First-principles data

compound; symmetry; theory; static dielectric constant
Sc3Al5O12; R-3, no. 148; DFT-r2SCAN; 14.1